r2SCAN meta-GGA run on Eu6ClF13 (P21/c), interstitial He finished: single-atom helium binding energy in the host = -0.30 eV, volume change on inserting one He atom = 1.5 Å³, net cell magnetic moment change ΔM for one added He atom = 0.00 μ_B
r2SCAN meta-GGA run on ScTi8O6 (P2/c), interstitial He finished: single-atom helium binding energy in the host = -0.69 eV, volume change on inserting one He atom = 2.7 Å³, net cell magnetic moment change ΔM for one added He atom = 0.00 μ_B